film of Mo2N (001) on hexagonal BN (0001) by r²SCAN+rVV10 => minimum interfacial distance 2.37 Å, interfacial dipole energy 0.848 eV
film of NiSi2 (110) on AlN (11-20) by r²SCAN+rVV10 => minimum interfacial distance 1.83 Å, interfacial dipole energy 1.52 eV
film of YbHg (110) on PbSe (110) by r²SCAN+rVV10 => minimum interfacial distance 2.82 Å, interfacial dipole energy -0.57 eV
I-42d CdSnP2(100) on I-42d ZnSnP2(100), fit 2 by r²SCAN+rVV10 => minimum distance across the interface 2.38 Å
film of Cu3Sn (100) on FeP2 (010) by r²SCAN+rVV10 => minimum interfacial distance 2.32 Å, interfacial dipole energy -0.450 eV
film of YSe (100) on Bi2O2Te (112) by r²SCAN+rVV10 => minimum interfacial distance 2.04 Å
P63/mmc Nb2AlC(0001) on R-3c AlF3(0001) by r²SCAN+rVV10 => minimum interfacial distance 1.80 Å, interfacial dipole energy -2.07 eV
film of Ra (111) on Ag3PS4 (010) by r²SCAN+rVV10 => minimum interfacial distance 3.03 Å, interfacial dipole energy -2.03 eV
film of trigonal SiO2 (10-10) on cubic HfO2 (110) by r²SCAN+rVV10 => minimum interfacial distance 1.62 Å
film of tetragonal YSi2 (001) on CuScS2 (11-20) by r²SCAN+rVV10 => minimum interfacial distance 2.19 Å, interfacial dipole energy 0.0521 eV
film of Lu2WO6 (001) on BiAlO3 (11-20) by r²SCAN+rVV10 => minimum interfacial distance 1.87 Å
film of Sc2O3 (100) on SiO2 (001) (I-42d), lattice match 2 by r²SCAN+rVV10 => minimum interfacial distance 1.61 Å
film of NiSi (001) on KHgF3 (100) by r²SCAN+rVV10 => minimum interfacial distance 1.64 Å, interfacial dipole energy -0.358 eV
film of Cr (110) on B2O3 (01-11) by r²SCAN+rVV10 => minimum interfacial distance 1.99 Å, interfacial dipole energy 0.38 eV
Fm-3m Ni(100) on Fm-3m SrO(100) by r²SCAN+rVV10 => minimum interfacial distance 2.16 Å, interfacial dipole energy 3.21 eV
P63/mmc Cr2AlC(0001) on P21/c LaTaO4(001) by r²SCAN+rVV10 => minimum interfacial distance 1.98 Å, interfacial dipole energy 1.68 eV
Pm-3m TbZn(111) on R-3m Sb2Te3(0001) by r²SCAN+rVV10 => minimum interfacial distance 2.59 Å, interfacial dipole energy -1.97 eV
film of PtSi (100) on CaSO4 (100) by r²SCAN+rVV10 => minimum interfacial distance 1.80 Å, interfacial dipole energy 0.85 eV
film of Cu (110) on CuAlS2 (110) by r²SCAN+rVV10 => minimum interfacial distance 2.26 Å, interfacial dipole energy -0.609 eV
P-6m2 NbN(10-10) on Ia-3 Lu2O3(110) by r²SCAN+rVV10 => minimum interfacial distance 1.87 Å, interfacial dipole energy 3.04 eV
film of HfN (100) on Li2AgSb (110) by r²SCAN+rVV10 => minimum interfacial distance 2.23 Å, interfacial dipole energy -1.93 eV
film of HoTe (100) on cubic ZrO2 (111) by r²SCAN+rVV10 => minimum interfacial distance 2.21 Å, interfacial dipole energy 0.188 eV
film of ZrSi2 (010) on NaNO3 (10-14) by r²SCAN+rVV10 => minimum interfacial distance 1.83 Å
film of SrSn (010) on RbLuSe2 (10-14) by r²SCAN+rVV10 => minimum interfacial distance 3.19 Å, interfacial dipole energy -0.21 eV